Simulation summary

Calculations on barium orthovanadate (Ba3V2O8) [R-3m, No. 166] (at 4 gigapascals) with r2SCAN yield a lowest optical phonon at the zone centre (negative if imaginary) of 48.81 cm⁻¹, a mean electronic relative permittivity of 3.783, a long-wavelength refractive index (mean over directions) of 1.945 and a birefringence (extraordinary less ordinary index) of 0.013.